Calculated properties

We ran SevenNet-0 (machine-learned potential) on Zn3Be2Se3Te2 (R3m, no. 160) and found that its cell volume (hexagonal axes) is 697.2 Å³ and its number of atoms in the cell is 30.
When Cr2Mn3Al (P4/mmm) is calculated with r²SCAN, the cell volume is 85.38 Å³ and the number of formula units Z is 1.
When SbSiSe3 (R-3, no. 148) is calculated with r²SCAN+rVV10, the cell volume (hexagonal axes, Z = 6) is 792.3 Å³.
When AuPt (P4/mmm, no. 123) is calculated with GGA-PBE, the cell volume is 33.58 Å³ and the number of formula units Z is 1.
We ran OFR2 on Ir6CrV (P4/mmm, no. 123) and found that its cell volume (8 atoms) is 109.3 Å³ and its volume per atom is 13.67 Å³.
We ran r²SCAN on Ni2PdCo7 (P3m1, no. 156) and found that its cell volume is 111.9 Å³ and its number of formula units Z is 1.
When CdI2-type tin diselenide is calculated with r²SCAN+D3(BJ), the cell volume (Z = 1) is 78.90 Å³.
We ran r²SCAN+rVV10 on SnBa4Sb (I41/amd, no. 141) and found that its cell volume is 1135 Å³ and its number of atoms in the cell is 24.
When Ni5CoTe12 (C2/m) is calculated with r²SCAN+rVV10, the cell volume (Z = 2) is 839.2 Å³.
We ran r²SCAN on NbAl4 (R-3m) and found that its cell volume (hexagonal axes) is 250.6 Å³ and its number of atoms in the cell is 15.
We ran r²SCAN+U on PuNpO4 (R-3m, no. 166) and found that its cell volume (hexagonal axes) is 239.0 Å³ and its number of formula units Z is 3.
When perovskite MgCNi3 is calculated with CHGNet 0.3.0 (machine-learned potential), the cell volume (5 atoms) is 54.36 Å³.
We ran GGA-PBE on barium tellurite (P21/m, no. 11) and found that its cell volume is 194.4 Å³ and its number of formula units Z is 2.
We ran r²SCAN on MoIn2O6 (Pbcn, no. 60) and found that its cell volume (36 atoms) is 435.2 Å³.
When CrMoB2 (Amm2, no. 38) is calculated with r²SCAN, the cell volume (Z = 2) is 76.00 Å³.
We ran SevenNet-l3i5 (machine-learned potential) on LuY3O (Pm-3m, no. 221) and found that its cell volume is 116.9 Å³ and its number of atoms in the cell is 5.
When WCrRa2O6 (P-6m2, no. 187) is calculated with r²SCAN+U+rVV10, the cell volume is 282.2 Å³, the number of formula units Z is 2 and the volume per atom is 14.11 Å³.
When SnGe2N4 (Imma, no. 74) is calculated with GGA-PBEsol, the cell volume (28 atoms) is 309.2 Å³.
We ran PBEsol, at 300 K with vibrations, on the crystal relaxed again in that on potassium magnesium carbonate (R-3m, no. 166) and found that its cell volume (hexagonal axes, Z = 3) is 406.9 Å³.
When InSc3N4 (C2/m, no. 12) is calculated with PET-OMat-S (machine-learned potential), the cell volume (16 atoms) is 190.3 Å³ and the volume per atom is 11.90 Å³.
When tetragonal rutile tin dioxide is calculated with r²SCAN, the cell volume is 72.54 Å³ and the number of atoms in the cell is 6.
When Cd6S2Te3Se (P1) is calculated with LDA, the cell volume (Z = 1) is 346.5 Å³ and the volume per atom is 28.88 Å³.
We ran LDA on Nb4Fe2NiPtSn4 (I-4) and found that its cell volume is 422.5 Å³, its number of atoms in the cell is 24 and its volume per atom is 17.60 Å³.
We ran r²SCAN on In4AsPSb2 (I-4, no. 82) and found that its cell volume is 494.1 Å³ and its number of atoms in the cell is 16.